Calculated properties

compound  space group  functional  result
rutile-type IrO2  -  PBE  unit cell volume 65.75 Å³; number of formula units Z 2
Sn2Se3S  C2, No. 5  r²SCAN+rVV10  cell volume V 357.8 Å³; number of atoms in the cell 12; volume per atom 29.82 Å³